Simulation summary

When CaMg5Sb4 (P-3m1) is calculated with r2SCAN meta-GGA, the density is 3.94 g/cm³, the energy above competing phases is 12 meV/atom and the cohesive energy is 2.77 eV/atom. When Y₄ZrTiZn₆ (C2/m) is calculated with r2SCAN meta-GGA, the density is 5.911 g/cm³, the lattice constant a is 14.62 Å, the lattice constant b is 4.901 Å, the lattice constant c is 8.471 Å and the β of the conventional cell is 124.8 °. We ran r2SCAN+rVV10 on a-Sn–Ga–W–O (17.2 at.% Sn, 11.8 at.% Ga, 4.7 at.% W and 66.3 at.% O) (remark: a learned potential made the glass) and found that its density is 6.307 g/cm³, its Young's modulus is 103.087 GPa, its mean coordination of the cations is 5.405, its mean bond length is 1.985 Å and its formation energy is -1.890 eV/atom. When Nb₂Cr (I4/mmm) is calculated with r2SCAN meta-GGA, the density is 8.28 g/cm³. We ran r2SCAN+rVV10 on a-In–Sn–Ga–O (20.8 at.% In, 10.6 at.% Sn, 6.4 at.% Ga and 62.1 at.% O) (remark: a learned potential made the glass) and found that its density is 6.661 g/cm³, its Young's modulus is 116.398 GPa, its mean coordination of the cations is 5.592, its mean bond length is 2.098 Å and its formation energy is -1.812 eV/atom. When BiCuTeO6 (P2/c) is calculated with r2SCAN meta-GGA, the density is 6.59 g/cm³. In experiments on Li2CdSiS4 (Pmn21), the density is 2.88 g/cm³ (orthorhombic, X-ray density). When Li2CdSiS4 (Pmn21) is calculated with r2SCAN meta-GGA, the density is 2.84 g/cm³, the energy above competing phases is -31 meV/atom and the cohesive energy is 3.73 eV/atom. We ran r2SCAN+rVV10 on β-K2SO4-type rubidium tetrabromozincate and found that its density is 3.87 g/cm³. We ran r2SCAN meta-GGA on Hf₂Mn₃Ni (R3̄m) and found that its density is 10.40 g/cm³, its energy above competing phases is 14 meV/atom, its cohesive energy is 4.79 eV/atom and its states at Fermi level is 0.66 per eV per atom. We ran r2SCAN meta-GGA on NiPt₆Ag (P4/mmm) and found that its density is 18.5 g/cm³. We ran r2SCAN+rVV10 on amorphous In65Sn35 oxide (remark: a learned potential made the glass) and found that its density is 6.73 g/cm³. We ran r2SCAN+rVV10 on ZrWSe₄ (R3m) (2 + 2 superlattice) and found that its density is 7.173 g/cm³, its mean distance to the nearest neighbour is 2.615 Å, its lattice constant a is 3.491 Å, its lattice constant c is 77.76 Å, its mean distance from Zr to its 6 nearest neighbours is 2.658 Å and its mean distance from W to its 6 nearest neighbours is 2.574 Å.